{"compound": "HfFeRuSi", "space_group": "F-43m", "method": "r2SCAN", "cell volume V (16 atoms) [Å³]": 218.1}